Simulation summary

| compound | space group | system | theory | remark | result | observed |
|---|---|---|---|---|---|---|
| HfSiC₂ | No. 160 | lattice fixed to that of TiSiC₂ | GGA-PBEsol | - | m_h* (harmonic average over directions) 0.995 m0 | - |
| AlIn₂P₂As | No. 119 | - | r²SCAN | - | m_h* (harmonic average over directions) 0.208 m0 | - |
| AgScSe₂ | No. 164 | biaxially strained by +0.75% in the (0001) plane | GGA-PBEsol | - | m_h* (harmonic average over directions) 0.234 m0; strain energy per atom 0.822 meV per atom; average of the two in-plane principal stresses (tension taken as positive) 0.872 GPa | - |
| OICl | R-3 | - | GGA-PBEsol | - | m_h* (harmonic average over directions) 1.154 m0 | - |
| zinc-blende ZnS | F-43m | +1.6% biaxial strain in the (001) plane | revPBE+D3(BJ) | - | m_h* (harmonic average over directions) 0.373 m0 | unstrained ZnS (zincblende, F-43m): hole mass = 0.59 m_e (300 K) |
| TlYTe2 | R-3m | - | GGA-PBEsol | doubtful: the gap is so narrow that the bands may be inverted | m_h* (harmonic average over directions) 0.177 m0 | - |
| willemite-II Si₃N₄ | No. 220 | under uniaxial strain of +1.5% in the [111] direction | GLLB-SC | doubtful | m_h* (harmonic average over directions) 1.477 m0 | - |
| Sr₂OSe | No. 166 | lattice fixed to that of Sr₂OTe | GGA-PBE | - | m_h* (harmonic average over directions) 0.548 m0 | - |
| CdGeO₃ | No. 167 | biaxially strained by -1% in the (0001) plane | GGA-PBEsol | - | m_h* (harmonic average over directions) 1.836 m0; strain energy per atom 3.157 meV per atom; average of the two in-plane principal stresses (tension taken as positive) -4.625 GPa | - |
| zinc-blende ZnSe | F-43m | at 0.5 GPa | GGA-PBEsol | - | m_h* (harmonic average over directions) 0.219 m0 | ZnSe (zincblende, F-43m) at ambient pressure: hole mass = 0.6 m_e |
| CrNbO4 | Cmcm | on the lattice of CrVO4 | GGA-PBE | doubtful | m_h* (harmonic average over directions) 2.450 m0 | - |
| LaKTe₂ | No. 166 | - | rSCAN | - | m_h* (harmonic average over directions) 0.519 m0 | - |
| AlGa₂PSb₂ | No. 119 | - | PBE+D4 | - | m_h* (harmonic average over directions) 0.114 m0 | - |
| B₃N₂P | No. 119 | - | GFN1-xTB (tight binding) | doubtful | m_h* (harmonic average over directions) 0.464 m0 | - |
| zinc-blende ZnTe | - | biaxially strained by -0.5% in the (110) plane | RPBE | - | m_h* (harmonic average over directions) 0.212 m0 | unstrained ZnTe (F-43m): hole mass = 0.65 m_e (298 K) |
| Al₂BP₃ | No. 119 | under uniaxial strain of -0.5% in the [100] direction | GGA-PBEsol | - | m_h* (harmonic average over directions) 0.331 m0; strain energy per atom 0.224 meV per atom; uniaxial stress (tension positive) -0.821 GPa | - |